Simulation summary

1. cubic Mg3N2, electron transport: r2SCAN with spin–orbit coupling Seebeck coefficient at 600 K (doping 1e+18 per cm³) -388 μV/K, Seebeck coefficient at 600 K (doping 1e+19 per cm³) -199 μV/K, Seebeck coefficient at 600 K (doping 1e+20 per cm³) -65 μV/K
2. Ag3(NO3)2(N3) (Cmc21), hole carriers: HSE06 with spin–orbit coupling Seebeck coefficient at 600 K (doping 1e+18 per cm³) 750 μV/K, Seebeck coefficient at 600 K (doping 1e+19 per cm³) 551 μV/K, Seebeck coefficient at 600 K (doping 1e+20 per cm³) 354 μV/K, Seebeck coefficient at 600 K (doping 1e+21 per cm³) 164 μV/K